Simulation summary

r2SCAN+rVV10 run on C4H14Cl2NO8Sm in P21 finished: mh* along b = 3.9 m₀, hole eff. mass (10° from [10−1]) = 19 m₀
r2SCAN+U run on Co2Si(P2O7)2 in C2/c, monoclinic finished: average second-order on-site IFC of Co atoms = 167 N/m, average second-order on-site IFC of Si atoms = 787 N/m, average second-order on-site IFC of P atoms = 1035 N/m, average second-order on-site IFC of O atoms = 401 N/m
r2SCAN+rVV10 run on melt-quenched amorphous 70Al2O3·24Nb2O5·6La2O3 (remark: a learned potential made the glass) finished: density = 3.90 g cm⁻³
DFT (r2SCAN) run on La3ZnIn2 in P-3m1, trigonal finished: ΔEf = -0.5 eV atom⁻¹